First-principles data

With r²SCAN with HSE06 band edges, we obtain for a H interstitial (H$_{\mathrm{i}}$) in strontium selenite [P2$_1$/m, monoclinic] a zero phonon line (hole capture at charge -1) of 2.97 eV, a relaxation energy (hole capture at charge -1) of 1.10 eV, a mean phonon energy (hole capture at charge -1) of 55 meV, a lower bound on the Huang Rhys factor (hole capture at charge -1) of 19.9, a classical barrier to nonradiative capture (hole capture at charge -1) of 0.80 eV and an emission peak if radiative (hole capture at charge -1) of 1.87 eV.
With HSE, we obtain for Si on N's site in Si2ON2 [Cmc21] (remark: further charges may be stable) a zero phonon line (electron capture at charge 0) of 3.53 eV, a relaxation energy (electron capture at charge 0) of 1.00 eV, a mean phonon energy (electron capture at charge 0) of 74 meV, a lower bound on the Huang Rhys factor (electron capture at charge 0) of 13.5, a classical barrier to nonradiative capture (electron capture at charge 0) of 1.61 eV and an emission peak if radiative (electron capture at charge 0) of 2.53 eV.
Calculations on substitutional N on the S site (NS) in HP2-silicon(IV) sulfide [P2$_1$/c, monoclinic] (4e site (0.41, 0.14, 0.58)) with r²SCAN with HSE06 band edges yield a zero phonon line (electron capture at charge 0) of 2.57 eV, a relaxation energy (electron capture at charge 0) of 0.63 eV, a mean phonon energy (electron capture at charge 0) of 59 meV, a lower bound on the Huang Rhys factor (electron capture at charge 0) of 10.7, a classical barrier to nonradiative capture (electron capture at charge 0) of 1.49 eV and an emission peak if radiative (electron capture at charge 0) of 1.94 eV.
Calculations on a Cu interstitial (Cu$_{\mathrm{i}}$) in strontianite (strontium carbonate) with r²SCAN with HSE06 band edges (remark: further charges may be stable) yield a zero phonon line (hole capture at charge -1) of 4.77 eV, a relaxation energy (hole capture at charge -1) of 1.64 eV, a mean phonon energy (hole capture at charge -1) of 49 meV, a lower bound on the Huang Rhys factor (hole capture at charge -1) of 33.7, a classical barrier to nonradiative capture (hole capture at charge -1) of 1.50 eV and an emission peak if radiative (hole capture at charge -1) of 3.13 eV.